compound & space group & theory & result \\
\hline
Ba5Ti2N6 & P-1 & HSE06 & high-frequency dielectric constant 6.03; refr. index 2.46; optical anisotropy Δn 0.078; below-bandgap Fresnel reflectance 0.177; electronic polarizability volume 39.1 Å³ per formula unit \\
beta-Al$_{2}$Te$_{3}$ & - & r2SCAN and r2SCAN+rVV10 & high-frequency dielectric constant 6.30; phonon contribution to the static permittivity 1.69; refr. index 2.51; optical anisotropy Δn 0.284; below-bandgap Fresnel reflectance 0.185; electronic polarizability volume 25.3 Å³ per formula unit \\
Ba$_{2}$Ag$_{2}$AsP & P$\bar{6}$m2 & r2SCAN and r2SCAN+rVV10 & high-frequency dielectric constant 11.6; phonon contribution to the static permittivity 10.1; refr. index 3.40; optical anisotropy Δn 0.816; below-bandgap Fresnel reflectance 0.298; electronic polarizability volume 29.6 Å³ per formula unit \\
AgPtAuF$_{6}$ & P$\bar{3}$1c & HSE06 & high-frequency dielectric constant 3.42; refr. index 1.85; optical anisotropy Δn 0.123; below-bandgap Fresnel reflectance 0.089; electronic polarizability volume 14.1 Å³ per formula unit \\